First-principles data

crystal & space group & method & result & experimental value \\
\hline
Sc3O & #182 & r2SCAN meta-GGA & shear modulus 53 GPa; Young's modulus E 133 GPa & - \\
MgV4S8 & #2 & r2SCAN meta-GGA & shear modulus 38.6 GPa; Young's modulus E 95.0 GPa; ν 0.23; density 3.38 g/cc; bulk modulus under hydrostatic loading 54.2 GPa; universal anisotropy 1.2 & - \\
CoPSe & #14 & r2SCAN meta-GGA & shear modulus 109 GPa; Young's modulus E 260 GPa; ν 0.19; density 6.28 g/cc; bulk modulus under hydrostatic loading 139 GPa; universal anisotropy 0.31 & CoPSe (pyrite type, high-pressure modification, Pa-3): density = 6.29 g/cm³ (298 K, X-ray density) \\
CoFe2V3(PO4)6 & #1 & r2SCAN+U & shear modulus 43.3 GPa; Young's modulus E 118 GPa; ν 0.36; density 3.44 g/cc; bulk modulus under hydrostatic loading 137 GPa; universal anisotropy 1.1 & - \\